compound  space group  method  result
In2SeS  P21/m  PET-MAD-S 1.6+D3(BJ) (machine-learned potential)  cell volume 200.6 Å³; number of formula units Z 2
CdMg₄GeS₄Te₂  Cm  DFT-PBEsol  cell volume (Z = 2) 497.6 Å³; volume per atom 20.73 Å³
CsO₄Cl  Cm  DFT-r2SCAN  cell volume (12 atoms) 274.0 Å³
Bi₂Te₂O₇  C2/m  DFT-r2SCAN  cell volume (22 atoms) 367.9 Å³